Computed values

[r2SCAN+rVV10, with independent particles] MnTi3 (Fm-3m): film's extinction coefficient k at 365 nm = 2.97, film's refractive index n at 365 nm = 3.48